Simulation summary

LuOI [No. 129]
functional: r2SCAN+rVV10
elastic stiffness C11: 150 GPa
elastic stiffness C12: 32.1 GPa
elastic stiffness C13: 12.1 GPa
elastic stiffness C33: 34.7 GPa
elastic stiffness C44: 12.3 GPa
elastic stiffness C66: 47.4 GPa